Q: What does r²SCAN give for YNi7Al4 (space group Pm, No. 6)?
A: The formation energy per atom is -0.45 eV atom⁻¹.

Q: What does r²SCAN give for neodymium oxyhydride (NdHO) (space group P4/nmm, No. 129) (evaluated at temperature T = 300 K)?
A: The lattice thermal conductivity κL of an individual 100 nm crystallite along the a axis is 7.1 W/m-K, the b-axis lattice thermal conductivity of a single 100 nm grain is 7.1 W/m-K and the c-axis lattice thermal conductivity of a single 100 nm grain is 5.8 W/m-K.

Task: estimate the r²SCAN result for a (001)-oriented surface of FeB-type hafnium monosilicide.
Answer: work function φ 3.74 eV

Q: What does r²SCAN give for BaMgAg2 (space group Pmmn, No. 59)?
A: The Bader volume averaged over Ba sites is 32.2 Å^3, the Bader volume averaged over Mg sites is 12.6 Å^3 and the Bader volume averaged over Ag sites is 35.1 Å^3.

Q: What does r²SCAN give for the (110) surface of Ti3As (space group P42/n) (ending in Ti over Ti, TiAs, As, Ti and 2 Ti)?
A: The on-site magnetic moment μ of the outermost Ti atoms is 0.44 Bohr magnetons.

Task: estimate the r2SCAN+rVV10 shifted to the HSE06 gap result for CsAsH2 (space group Pmmn).
Answer: calculated optical absorption onset relative to Eg 0.05 eV, direct absorption onset at α = 10 μm⁻¹ 3.76 eV, direct absorption coefficient at 589 nm 0.00 per μm and ideal PCE at 0.5 μm absorber thickness (direct transitions only) 10.7 %

Task: estimate the r2SCAN + spin-orbit coupling result for Cs4CaSn3Br12 (space group Im-3m, No. 229).
Answer: valence-band spin splitting 0.00 meV, linear-in-k valence-band spin-splitting parameter 0.00 eV Å, split-off gap in the conduction band 0.39 eV, CB spin splitting 0.00 meV and conduction-band spin-splitting constant α 0.00 eV Å

Task: estimate the PET-MAD, on structures that it relaxed and DFT didn't result for a (221)-oriented surface of Fe3Ir5 (space group Cmmm, No. 65) (remark: on (221), with the saddle 0.62 eV below the gas).
Answer: activation energy for dissociative chemisorption of H2(g) (ML potential energies and geometries) 0.00 eV

Task: estimate the r²SCAN result for HfTi6Mn2 (space group C2/m, No. 12).
Answer: interband imaginary permittivity ε″ at 0.5 eV 72, interband imaginary permittivity ε″ at 0.75 eV 39, interband imaginary permittivity ε″ at 1 eV 32, interband imaginary permittivity ε″ at 1.25 eV 29, interband imaginary permittivity ε″ at 1.5 eV 26 and interband imaginary permittivity ε″ at 2 eV 28

Q: What does r2SCAN + spin-orbit coupling give for n-type conduction in Ag2CuTaTe4 (space group P-42m, No. 111) (remark: The undoped crystal's own electrons and holes change the coefficient by 10 μV/K or more up to 10¹⁸ per cm³ at 900 K, and the second set's often at heavier doping and lower temperature too. Those values hang on the gap, and on giving electrons and holes the same relaxation time. r2SCAN usually makes a gap too narrow. HSE06 gives these bands a gap of 1.63 eV)?
A: The Seebeck coefficient at 300 K and a carrier concentration of 1e+18 cm⁻³ is -587 μV/K, the Seebeck coefficient at 300 K and a carrier concentration of 1e+19 cm⁻³ is -390 μV/K, the Seebeck coefficient at 300 K and a carrier concentration of 1e+20 cm⁻³ is -202 μV/K and the Seebeck coefficient at 300 K and a carrier concentration of 1e+21 cm⁻³ is -68 μV/K.

Q: What does r²SCAN give for ZrNi3Ga2 (space group P63/mmc, No. 194)?
A: The absolute value of eQV_zz/h at the gallium nucleus is 19.6 MHz and the highest NQR transition frequency for Ga is 9.78 MHz.

Task: estimate the r²SCAN result for Sc4Pd2ZnAl (space group R-3m, No. 166).
Answer: real permittivity ε′ at 633 nm 0.16 and absorptive part ε2 of the complex permittivity for 633 nm light 8.7

Q: What does r²SCAN give for Ni8SiP2 (space group Immm, No. 71)?
A: The interband imaginary permittivity ε″ at 0.5 eV is 61, the interband imaginary permittivity ε″ at 0.75 eV is 63, the interband imaginary permittivity ε″ at 1 eV is 41, the interband imaginary permittivity ε″ at 1.25 eV is 37, the interband imaginary permittivity ε″ at 1.5 eV is 32 and the interband imaginary permittivity ε″ at 2 eV is 17.

Task: estimate the r²SCAN result for LaSc4Pd5 (space group P4/mmm, No. 123).
Answer: volume per atom 19.0 Å3/atom

Q: What does r²SCAN give for BaH2 (space group P63/mmc)?
A: The formation energy per atom is -0.62 eV atom⁻¹.
In experiments on BaH2 (Pnma), the formation enthalpy is -40.8 kcal/mol, or -0.59 eV/atom (298 K).

Task: estimate the r²SCAN result for SrCaRu2Ge2 (space group P4mm, No. 99) (remark: metallic, and in good metals electrons carry most of the heat).
Answer: K/G 1.53, longitudinal elastic wave velocity (vl) 4.26 km s⁻¹, transverse sound velocity 2.51 km s⁻¹, average sound speed v_avg 2.78 km s⁻¹, θ_Debye 296 K and minimum lattice thermal conductivity κ_min 0.66 W/m-K